First-principles data

- (112) orthorhombic NdNiAl₄ surface (Cmcm), outermost layer Al, subsurface Ni: DFT-r2SCAN workfunction 4.12 eV
- (101̄0) rhombohedral BaAu₆Ge surface (R3̄m), 9.8 Å thin film: DFT-HSE06 workfunction 3.72 eV